{"formula": "InGaTe3", "sg": "Cc", "xc": "r2SCAN+rVV10", "per-atom electron population of the occupied In(5s) states": 1.1, "occupied In 5s band center relative to the valence band maximum [eV]": -6.20, "per-atom electron population of the occupied In(5p) states": 1.7, "per-atom electron population of the occupied Ga(4s) states": 1.2, "occupied Ga 4s band center relative to the valence band maximum [eV]": -7.17, "per-atom electron population of the occupied Ga(4p) states": 1.9}